First-principles data

crystal & space group & functional & result \\
\hline
Al8NiSc2 & P4/mmm, #123 & optPBE-vdW & conventional cell volume (11 atoms) 184.9 Å³ \\
La2Pd3Al5 & Ibam & r2SCAN meta-GGA & conventional cell volume (40 atoms) 794.0 Å³ \\
Cu2HfSrSb4 & P4mm, #99 & PET-MAD-S 1.6 (machine-learned potential) & conventional cell volume (Z = 1) 184.2 Å³ \\
HfTiN & Cmmm & PET-MAD-S 1.6 (machine-learned potential) & conventional cell volume 165.6 Å³; number of formula units Z 4 \\
WSe3 & P-421m & revPBE & conventional cell volume (Z = 4) 707.1 Å³; volume per atom 44.19 Å³ \\
WSCl4 & P-1, #2 & r²SCAN+D3(BJ) & conventional cell volume (12 atoms) 308.0 Å³ \\
MnIn & P4/mmm & r2SCAN meta-GGA & conventional cell volume (Z = 1) 36.54 Å³; volume per atom 18.27 Å³ \\
Zr2Ta3NbN2 & P4mm & r²SCAN+SOC & conventional cell volume 123.0 Å³; number of formula units Z 1 \\
SnWO5 & Pm & WC & conventional cell volume 94.76 Å³; number of atoms in the cell 7 \\
BiNaSO & I4_1md, #109 & MACE-MPA-0 (machine-learned potential) & conventional cell volume 311.6 Å³; number of atoms in the cell 16; volume per atom 19.48 Å³ \\
Ti2N & Cmcm, #63 & MACE-MPA-0 (machine-learned potential) & conventional cell volume (12 atoms) 148.3 Å³; volume per atom 12.35 Å³ \\
AuNiZrSi2 & I-4m2, #119 & r2SCAN meta-GGA & conventional cell volume 152.7 Å³; number of formula units Z 2 \\